With HSE06, we obtain for Ag2CdSiTe3Se (P1) a computed energy band gap of 1.54 eV. Calculations on the (010) CdHg₂S₃ surface (Cc) (film thickness 6.2 Å) with HISS+SOC yield a computed energy band gap of 2.32 eV. Calculations on CrMnAs₂ (P3̄m1) with HSE06 yield a computed energy band gap of 0.00 eV. With WC+SOC, we obtain for ScPt₂Cd (P4/mmm) a computed energy band gap of 0.00 eV. Calculations on a random alloy of In1.75Gd0.25O3 (Ia-3) with HSE06 yield a computed energy band gap of 2.85 eV. With HSE06, we obtain for PtCu₅Al₄ (P3m1) ((0001)-plane biaxial strain: -1.2%) a computed energy band gap of 0.00 eV. Calculations on LiScAuGa (F4̄3m) (cell parameters taken from LiScAuAl) with SCAN0 yield a computed energy band gap of 1.40 eV. With HSE06, we obtain for Ca₃Si₈P₁₄ (P2₁/c) a computed energy band gap of 1.52 eV. Calculations on MnPd₁₄Bi (P4/mmm) with r2SCAN yield a computed energy band gap of 0.00 eV. Calculations on Sn₂PbS₂I₂ (C2/m) with r2SCAN yield a computed energy band gap of 1.62 eV. Calculations on MgCrO₄ (Cmcm) with HSE06 yield a computed energy band gap of 3.79 eV. With HSE06, we obtain for Li3TbEr2Se6 (C2/m) (remark: 4f levels left out) a computed energy band gap of 2.39 eV. Calculations on Ba2AcSbO6 (R-3) with HSE06 yield a computed energy band gap of 5.41 eV. With DD-r²SCANH, we obtain for InVO₄ (I4₁/amd) a computed energy band gap of 5.03 eV. Calculations on Rh₂PdGa₃ (P4/mmm) with r2SCAN yield a computed energy band gap of 0.00 eV. Calculations on Ga₃AlN₃P (Imm2) (Cm ordering, 42% unlike pairs) with HSE06 yield a computed energy band gap of 0.30 eV. Calculations on ZnAs₂F₁₂ (P1̄) (at p = 6 GPa) with M06-SX yield a computed energy band gap of 7.87 eV. With HSE06+D3(BJ), we obtain for ZnSnO2 (Imma) a computed energy band gap of 2.10 eV. With r²SCAN+D3(BJ), we obtain for ZrTiS₄ (P3̄m1) a computed energy band gap of 0.53 eV. Calculations on Th₆OsCl₁₅ (Im3̄m) with HSE06 yield a computed energy band gap of 0.00 eV. With DD-RSH-CAM, we obtain for Ga₃PO₇ (R3m) a computed energy band gap of 7.57 eV. Calculations on the (100) MgMnPd₆ surface (I4mm) (film thickness 7.8 Å) with HSE06 yield a computed energy band gap of 0.00 eV. Calculations on LiSbO2 (P21/c) with HSE06 yield a computed energy band gap of 4.17 eV. Calculations on Y₄Sb₃As (Cmmm) with HSE06 yield a computed energy band gap of 0.00 eV. With PBEsol, we obtain for Y₃P (P6₃/mmc) a computed energy band gap of 0.00 eV. With r2SCAN, we obtain for MgAlRhO₄ (Imma) a computed energy band gap of 1.90 eV. Calculations on RbTe₄ (Pbcm) with HSE06 yield a computed energy band gap of 0.85 eV. With TM, we obtain for Zr₃Sc₃Ru₂Au₄ (I4/mmm) a computed energy band gap of 0.00 eV. With HSE06, we obtain for Al₂S₃ (R3̄c) a computed energy band gap of 3.38 eV. As measured, Al2S3 (P61) has a band gap of 4.1 eV. With DD-r²SCANH, we obtain for RbPbIrH6 (P3m1) a computed energy band gap of 3.52 eV. With HSE06, we obtain for Ca₂AlBiO₆ (Fm3̄m) a computed energy band gap of 2.45 eV. With HSE06, we obtain for Ba3Sn2Sb4 (C2/c) a computed energy band gap of 0.64 eV.